Calculated properties

We ran r2SCAN on half-Heusler TiCoAs and found that its volume of the conventional unit cell is 172.4 Å³, its number of formula units Z is 4 and its volume per atom is 14.37 Å³.
When Gd1 In1 Ni4 (F-43m, #216) is calculated with r2SCAN, the volume of the unit cell (Z = 4) is 345.1 Å³ and the volume per atom is 14.38 Å³.
When O6 Pb1 Sr1 Ti2 (P4/mmm, #123) is calculated with r2SCAN, the cell volume is 121.1 Å³ and the number of atoms in the cell is 10.
When Be1 Mg1 S6 Zn4 (P3m1, #156) is calculated with r2SCAN, the volume of the unit cell (12 atoms) is 230.5 Å³.
We ran r2SCAN-L on As1 In3 N2 (I-4m2, #119) and found that its unit cell volume is 233.3 Å³, its number of formula units Z is 2 and its volume per atom is 19.44 Å³.
When Br1 In1 O1 (Pmmn, #59) is calculated with PBE+D3(BJ), the unit cell volume is 129.7 Å³ and the number of atoms in the cell is 6.
When Cu2 Se2 Si1 Te1 (Imm2, #44) is calculated with r2SCAN, the volume of the unit cell is 268.9 Å³, the number of atoms in the cell is 12 and the volume per atom is 22.41 Å³.
When Cr1 Mo1 Pd2 Pt2 (Pmm2, #25) is calculated with MACE-MPA-0 (machine-learned potential), the unit cell volume (Z = 2) is 181.7 Å³ and the volume per atom is 15.14 Å³.
When C6H3F3 (C2/c, #15) is calculated with r2SCAN+D3(BJ), the cell volume V is 515.6 Å³ and the number of formula units Z is 4.
When As4 Ca1 La1 Mn4 (P4/mmm, #123) is calculated with PBEsol, the unit-cell volume is 172.6 Å³, the number of formula units Z is 1 and the volume per atom is 17.26 Å³.
When rhombohedral LaAlO3 (R-3c, #167) is calculated with PET-MAD-S 1.6 (machine-learned potential), the unit cell volume (hexagonal axes) is 324.0 Å³ and the number of atoms in the cell is 30.
We ran r2SCAN on HfCuAs2 (P4/nmm) and found that its unit cell volume (8 atoms) is 133.5 Å³ and its volume per atom is 16.69 Å³.
We ran r2SCAN on O2 U1 (Cmce, #64) and found that its volume of the unit cell (Z = 4) is 163.3 Å³.
We ran r2SCAN on I1 K1 O6 Ru1 (P312, #149) and found that its cell volume is 139.9 Å³, its number of atoms in the cell is 9 and its volume per atom is 15.54 Å³.
When Ge1 Pt2 Si1 (P4/mmm, #123) is calculated with MACE-MPA-0 (machine-learned potential), the unit cell volume is 63.00 Å³ and the number of formula units Z is 1.
When Al2 As1 Sb1 (R3m, #160) is calculated with LDA, the cell volume V (hexagonal axes) is 303.5 Å³ and the number of formula units Z is 3.
We ran HSE12s on B1 C1 Y10 (C2/m, #12) and found that its cell volume V is 708.5 Å³, its number of formula units Z is 2 and its volume per atom is 29.52 Å³.
When Al2 Cd1 Ge1 O6 (R3, #146) is calculated with PET-MAD-S 1.6+D3(BJ) (machine-learned potential), the unit cell volume (hexagonal axes, 30 atoms) is 286.6 Å³.
We ran rev-vdW-DF2 on WPt3Zn2 (P4/mmm) and found that its unit cell volume (6 atoms) is 89.00 Å³.
When Fe1 Pd4 (I4/m, #87) is calculated with r2SCAN, the unit-cell volume is 145.2 Å³, the number of formula units Z is 2 and the volume per atom is 14.52 Å³.
We ran PET-MAD-S 1.6 (machine-learned potential) on Cs1 F6 Fr1 Pb2 (Fm-3m, #225) and found that its unit-cell volume (40 atoms) is 907.1 Å³.
When Ta2CAs (P63/mmc) is calculated with PBEsol, the cell volume (Z = 2) is 111.5 Å³ and the volume per atom is 13.94 Å³.
We ran HSE06 on Au4 V1 (C2/m, #12) and found that its volume of the unit cell (10 atoms) is 172.2 Å³.
When Al1 H4 Th2 (I4/mcm, #140) is calculated with r2SCAN, the unit-cell volume is 380.0 Å³ and the number of atoms in the cell is 28.
When Bi1 Ge2 Sb1 Te5 (Cm, #8) is calculated with PET-OMAD-S (machine-learned potential), the unit cell volume is 550.1 Å³ and the number of atoms in the cell is 18.
When Ge1 O6 Ti1 Zn2 (R3, #146) is calculated with r2SCAN+rVV10, the cell volume (hexagonal axes, Z = 3) is 293.3 Å³.
When Ba2PtCu (R3m) is calculated with PBEsol, the unit cell volume (hexagonal axes) is 418.0 Å³ and the number of atoms in the cell is 12.
When Ag2 La1 Si2 (Fmmm, #69) is calculated with SevenNet-0 (machine-learned potential), the cell volume V (20 atoms) is 399.0 Å³.
When Ir2 Nb1 Ru1 (P4/mmm, #123) is calculated with PBEsol, the unit-cell volume is 57.97 Å³ and the number of formula units Z is 1.
When C1 Mg1 Sc2 (P3m1, #156) is calculated with PBEsol, the unit cell volume (12 atoms) is 226.2 Å³.
We ran SOGGA on YPt2Al3 (P6/mmm) and found that its unit-cell volume is 102.5 Å³ and its number of formula units Z is 1.
We ran r2SCAN on TaOsP (F-43m) and found that its unit cell volume is 188.8 Å³ and its number of atoms in the cell is 12.